First-principles data

Fr2KYI6 in Fm-3m
functional: PET-MAD-S 1.6 (machine-learned potential)
unit cell volume (Z = 4): 2071 Å³
volume per atom: 51.78 Å³

Ti6AlSiC4 in P-6m2
functional: r²SCAN+rVV10+SOC
unit-cell volume (Z = 1): 147.2 Å³

SrVAsO6 in P312
functional: PET-OMat-S (machine-learned potential)
volume of the conventional unit cell: 118.9 Å³
number of atoms in the cell: 9

rock-salt calcium monoselenide
functional: PET-MAD-S 1.6 (machine-learned potential)
unit cell volume (Z = 4): 210.0 Å³

fluorite-type silicon(IV) oxide
functional: CHGNet 0.3.0 (machine-learned potential)
unit-cell volume: 101.1 Å³
number of formula units Z: 4

MgPt5 in Cmmm
functional: EAM (force field)
unit cell volume (Z = 2): 185.2 Å³
volume per atom: 15.44 Å³

Sn2Ge in Cc
functional: r2SCAN
unit cell volume: 740.6 Å³
number of atoms in the cell: 24

Sr2La2NaLiS2Se4 in Amm2
functional: PBEsol
unit cell volume: 618.3 Å³
number of atoms in the cell: 24
volume per atom: 25.76 Å³